We ran rev-vdW-DF2 on litharge (PbO) and found that its unit cell volume (Z = 2) is 82.00 Å³.

When PbHgSn₂Se₄ (space group C2/m) is calculated with LDA, the volume of the unit cell (16 atoms) is 402.2 Å³.

We ran PET-OMat-S+D3(BJ) (machine-learned potential) on NaI (space group Fm-3m) and found that its volume of the unit cell is 258.0 Å³ and its number of formula units Z is 4.

When Ga4AlP5 (space group R3m) is calculated with GFN1-xTB (tight binding), the cell volume (hexagonal axes, 30 atoms) is 668.0 Å³.

We ran PBE on Co₂CrS₆ (space group Pnnm) and found that its unit cell volume is 258.3 Å³ and its number of formula units Z is 2.

We ran SevenNet-l3i5 (machine-learned potential) on MnIr₂NiAl₄ (space group Cmmm) and found that its unit-cell volume (Z = 4) is 427.4 Å³.

When Rb₂PuF₆ (space group P3̄m1) is calculated with r2SCAN+U, the unit-cell volume is 165.5 Å³ and the number of atoms in the cell is 9.

We ran PBEsol on GeBiAsTe4 (space group I-4m2) and found that its unit-cell volume (14 atoms) is 413.7 Å³.

When half-Heusler ScAuSn is calculated with r2SCAN, the cell volume (12 atoms) is 270.4 Å³ and the volume per atom is 22.53 Å³.

We ran r2SCAN+rVV10 on In₂HfI₄Cl₂ (space group C2/m) and found that its unit-cell volume is 625.1 Å³, its number of formula units Z is 2 and its volume per atom is 34.73 Å³.

When Ti8C3N4 (space group P4332) is calculated with r2SCAN, the conventional cell volume (60 atoms) is 627.6 Å³ and the volume per atom is 10.46 Å³.

When TiV₂Ir (space group Ama2) is calculated with PBEsol, the cell volume V is 221.1 Å³ and the number of formula units Z is 4.